DFT results

| crystal | space group | case | theory | result |
|---|---|---|---|---|
| ordered In0.5Al0.5P | P-4m2 | (001) face, terminated by a half layer of In, with P beneath, from the bulk band edges | DFT-r2SCAN | surface electron affinity 3.06 eV |
| BaP4Te2 | Pnma | (101) surface, ending in half a plane of Te over Ba, from the bulk band edges | DFT-HSE06 | surface electron affinity 3.16 eV |
| Co2Sn3Te3 | R-3 | (11-20) face, Te-terminated, with Sn3Te2 beneath, from the bulk band edges | DFT-HSE06 | surface electron affinity 3.78 eV |
| cadmium(II) bromide | - | two-dimensional crystal, in the unit cell of CdCl2 | DFT (LDA) | electron affinity 3.85 eV |
| Zr2Ru3Sb2 | R3m | (01-15) face, Sb-terminated, with Ru beneath, from the bulk band edges | DFT-r2SCAN | surface electron affinity 3.35 eV |
| BaMg2F6 | P4/mmm | (100) face, Mg2F4-terminated, with BaF2 beneath, from the bulk band edges | DFT-r2SCAN | surface electron affinity 0.30 eV |
| Cs3TaO4 | I-42m | (100) face, 12.2 Å slab | r²SCAN+D3(BJ)-ATM | surface electron affinity 1.08 eV |
| HfMo2O8 | P-3m1 | sheet, 1 layer | r²SCAN+rVV10 | surface electron affinity 5.34 eV |